Computed values

ordered In$_{0.875}$Ga$_{0.125}$Se [No. 160] by DFT-r2SCAN -> conventional cell volume (hexagonal axes, 48 atoms) 1446 Å³